Simulation summary

| crystal | space group | functional | result |
|---|---|---|---|
| ZnC4O4·2H2O | C2/c | r²SCAN+rVV10 | unit cell volume (Z = 4) 583.8 Å³; volume per atom 9.730 Å³ |
| intermetallic Cr5Ir | P4/mmm | PBEsol | unit cell volume 70.10 Å³; number of formula units Z 1 |
| pyrochlore TaAgO3 | Fd-3m | MACE-MPA-0 (machine-learned potential) | unit cell volume 1171 Å³; number of atoms in the cell 80 |
| CsRbAg6Se4 (cesium rubidium silver selenide) | Cm | PET-OMat-S (machine-learned potential) | unit cell volume 638.9 Å³; number of formula units Z 2 |
| intermetallic FeNi2Au | R-3m | CHGNet 0.3.0 (machine-learned potential) | unit cell volume (hexagonal axes, 12 atoms) 159.5 Å³; volume per atom 13.29 Å³ |
| intermetallic BaSrPt2Pb6 | Amm2 | PBEsol | unit cell volume 579.0 Å³; number of formula units Z 2; volume per atom 28.95 Å³ |
| Ge2Te3 | P-31m | r2SCAN | unit cell volume 308.3 Å³; number of atoms in the cell 10 |
| Pb2NI | R-3m | PET-MAD-S 1.6 (machine-learned potential) | unit cell volume (hexagonal axes) 314.6 Å³; number of atoms in the cell 12 |
| intermetallic CoCu2Al4 | C2/m | r2SCAN | unit cell volume 185.0 Å³; number of atoms in the cell 14 |
| LiSrAl3N4 (lithium strontium aluminum nitride) | P-1 | r2SCAN | unit cell volume 412.9 Å³; number of atoms in the cell 36 |
| TlF (thallium fluoride) | Fm-3m | LDA | unit cell volume (Z = 4) 157.8 Å³ |
| CsLaW2O8 (cesium lanthanum tungsten oxide) | I-4 | r2SCAN | unit cell volume 392.9 Å³; number of formula units Z 2 |
| γ-CsPbI3 | Pnma | MS2 | unit cell volume (Z = 4) 965.0 Å³ |
| CaLu2O4 (calcium lutetium oxide) | Fd-3m | r²SCAN-L | unit cell volume 843.6 Å³; number of atoms in the cell 56 |
| CsLaFeI7 (cesium lanthanum iron iodide) | R3m | PBE | unit cell volume (hexagonal axes, 30 atoms) 1503 Å³ |
| CaGa2O4 (calcium gallium oxide) | Fd-3m | HSE06 | unit cell volume (56 atoms) 655.2 Å³ |